SCAN predicts that Li2PdI6 in P-31m has a calculated band gap of 0.9 eV.
r2SCAN predicts that Ta11PtSi24 in C2 has a calculated band gap of 0.0 eV.
HSE06 predicts that Zn$_{8}$S$_{3}$SeTe$_{4}$ in P3m1 has a calculated band gap of 1.3 eV.
G0W0 from PBE gives Nb$_{2}$Cs$_{3}$AsSe$_{11}$ in Cc (on the r2SCAN+rVV10 structure) a calculated band gap of 2.2 eV.
HSE06 gives HgNa$_{3}$F$_{6}$ in R3 (remark: doubtful: a missing or small moment may come from starting with too little spin, or none) a calculated band gap of 0.0 eV.
M08-SO predicts that CO2 in P42/mnm (started as P42/mnm) has a calculated band gap of 10.8 eV.
PBEsol+DMFT predicts that Mn3CuAl4 in Pmmm (-1.2% biaxial strain in the (001) plane) has a calculated band gap of 0.0 eV.
HSE06 gives a randomly substituted solid solution of CuGa(S$_{1-x}$Se$_{x}$)$_{2}$ (x = 0.375) in I$\bar{4}$2d a calculated band gap of 1.8 eV.